Simulation summary

| crystal | space group | theory | remark | result |
|---|---|---|---|---|
| ordered Ga0.5Al0.5Te | P6_3mc | r2SCAN+D4 | - | cell volume 248.3 Å³; number of atoms in the cell 8 |
| AlP | P6_3/mmc | SG4 | - | cell volume V (4 atoms) 76.72 Å³ |
| Br6RuTl | C2/m | r2SCAN+rVV10 | - | unit cell volume (Z = 2) 461.8 Å³; volume per atom 28.86 Å³ |
| Mn3O9Tc2Ti | Cc | r2SCAN+U | - | unit cell volume (60 atoms) 656.4 Å³ |
| LiTi | Pm-3m | DFT-PBE | doubtful | unit cell volume (2 atoms) 32.39 Å³ |
| F10K12SiTe3 | Pmmm | hybrid DFT (HSE06) | - | unit-cell volume 623.5 Å³; number of formula units Z 1; volume per atom 23.98 Å³ |
| AuPt7 | Fm-3m | PET-OMat-S (machine-learned potential) | - | cell volume V 506.8 Å³; number of atoms in the cell 32 |
| rock-salt MgS | Fm-3m | DFT-PBE | - | unit cell volume (8 atoms) 143.0 Å³; volume per atom 17.88 Å³ |
| Mg2O4Ti | P-3m1 | rigid-ion Morse (force field) | - | cell volume V 165.1 Å³; number of atoms in the cell 14 |
| BaMgP2Sr | Cm | DFT (LDA) | - | volume of the conventional unit cell (Z = 4) 546.0 Å³ |
| fcc HPt | - | PET-OMat-S (machine-learned potential) | - | volume of the conventional unit cell (8 atoms) 74.13 Å³ |
| skutterudite CoAs3 | Im-3 | r2SCAN+rVV10 | - | volume of the unit cell 545.3 Å³; number of formula units Z 8 |
| C2Na2 | Immm | LAK | - | volume of the conventional unit cell (8 atoms) 138.0 Å³ |
| BaO6PaTa | P-6c2 | DFT (r2SCAN) | - | unit cell volume 310.1 Å³; number of atoms in the cell 18 |
| Ir3SeTe5 | Cm | DFT (r2SCAN) | - | volume of the unit cell (Z = 2) 421.9 Å³ |
| Cl8Cs2KPb2 | P-1 | DFT (r2SCAN) | - | conventional cell volume 609.1 Å³; number of formula units Z 1 |